Computed values

Task: estimate the PBEsol result for Zr4WZn3 (P4/mmm).
Answer: unit cell volume (8 atoms) 144.5 Å³

Q: What does PBEsol give for CsCuSnN2 (P-4m2)?
A: The cell volume V (5 atoms) is 97.86 Å³.

Q: What does r²SCAN give for Ti3NH4 (R-3m)?
A: The volume of the conventional unit cell (hexagonal axes) is 183.8 Å³, the number of formula units Z is 3 and the volume per atom is 7.660 Å³.

Task: estimate the r²SCAN result for Hf2PdSi2 (P4/mbm).
Answer: volume of the conventional unit cell (10 atoms) 164.2 Å³ and volume per atom 16.42 Å³

Task: estimate the HSE06 result for BaSrO2 (P4/mmm).
Answer: cell volume 77.08 Å³ and number of formula units Z 1

Q: What does PBE give for BaB2OF6 (C2/c)?
A: The unit cell volume (40 atoms) is 549.2 Å³ and the volume per atom is 13.73 Å³.

Task: estimate the MACE-MPA-0 (machine-learned potential) result for Sc2InGaO6 (P-6m2).
Answer: cell volume 124.1 Å³ and number of formula units Z 1

Task: estimate the GFN1-xTB (tight binding) result for Mo4S4Se3Te (P3m1) (remark: doubtful: it relaxed to a cell whose proportions differ from the given one's by over 8%).
Answer: unit cell volume 226.4 Å³ and number of formula units Z 1

Task: estimate the PBE result for La3GaBr3 (Pm-3m).
Answer: volume of the conventional unit cell (7 atoms) 234.1 Å³

Q: What does rSCAN give for Mg3CdTe4 (P-43m)?
A: The volume of the conventional unit cell is 272.7 Å³, the number of formula units Z is 1 and the volume per atom is 34.09 Å³.

Q: What does r²SCAN give for V2PdCu (P4/mmm)?
A: The unit-cell volume (4 atoms) is 52.36 Å³.

Q: What does PBEsol give for Ti5MoRu4 (P4/mmm)?
A: The unit cell volume is 143.7 Å³ and the number of formula units Z is 1.

Task: estimate the r²SCAN result for LaRe4Ge2 (I41/amd).
Answer: cell volume V 510.4 Å³ and number of formula units Z 4

Q: What does PBE give for fcc aluminium?
A: The cell volume (4 atoms) is 65.86 Å³.

Q: What does PBEsol give for Cr7Ga (I4/mmm) (remark: doubtful)?
A: The unit cell volume (Z = 2) is 186.4 Å³.

Task: estimate the PBE result for Ni3Sb (Pmmn).
Answer: conventional cell volume (Z = 2) 103.8 Å³

Q: What does vdW-DF-cx give for Ba4SbTe2Br (I4/mmm)?
A: The unit cell volume (16 atoms) is 663.9 Å³.

Q: What does MACE-MPA-0 (machine-learned potential) give for Nb3Fe (Fm-3m)?
A: The unit cell volume is 259.9 Å³, the number of atoms in the cell is 16 and the volume per atom is 16.24 Å³.

Task: estimate the PET-OMAD-S (machine-learned potential) result for Ti4C3N (R-3m).
Answer: unit cell volume (hexagonal axes, 24 atoms) 233.6 Å³ and volume per atom 9.734 Å³

Task: estimate the r2SCAN+rVV10 result for (COS)2(CO2)9 (Pc).
Answer: cell volume V (66 atoms) 985.4 Å³

Q: What does PET-OMat-S (machine-learned potential) give for InVNAs (R3m)?
A: The unit cell volume (hexagonal axes, Z = 3) is 216.6 Å³.

Q: What does r²SCAN give for Ti6C5H (C2/m)?
A: The unit-cell volume (24 atoms) is 244.1 Å³.

Q: What does r²SCAN give for TiTcGa (I4mm)?
A: The unit cell volume is 88.86 Å³ and the number of formula units Z is 2.

Task: estimate the EAM (force field) result for Co2PtNi4 (Imm2).
Answer: cell volume V (Z = 2) 159.3 Å³ and volume per atom 11.38 Å³